Computed values

Within DFT (r2SCAN), the (10-10) surface of alpha-Zr (P63/mmc) (13.8 Å film) is found to have a density of states within about 0.4 eV of the Fermi level of 1.170 states/eV per atom.